DFT results

| Compound | Space group | Theory | Result |
|---|---|---|---|
| F4NiZn | #65 | r2SCAN+U | rms atomic displacement of zinc per Cartesian direction at 298 K 0.082 angstrom; rms atomic displacement of nickel per Cartesian direction at 298 K 0.075 angstrom; rms atomic displacement of fluorine per Cartesian direction at 298 K 0.101 angstrom |
| C4Ta3Ti | #221 | DFT (r2SCAN) | rms atomic displacement of titanium per Cartesian direction at 298 K 0.055 angstrom; rms atomic displacement of tantalum per Cartesian direction at 298 K 0.050 angstrom; rms atomic displacement of carbon per Cartesian direction at 298 K 0.056 angstrom |
| ZnCo3O7 | R-3 | r2SCAN+U | rms atomic displacement of zinc per Cartesian direction at 298 K 0.080 angstrom; rms atomic displacement of cobalt per Cartesian direction at 298 K 0.063 angstrom; rms atomic displacement of oxygen per Cartesian direction at 298 K 0.076 angstrom |
| BiInGa2S6 | C2/c | DFT (r2SCAN) | rms atomic displacement of bismuth per Cartesian direction at 298 K 0.114 angstrom; rms atomic displacement of indium per Cartesian direction at 298 K 0.119 angstrom; rms atomic displacement of gallium per Cartesian direction at 298 K 0.100 angstrom; rms atomic displacement of sulfur per Cartesian direction at 298 K 0.118 angstrom |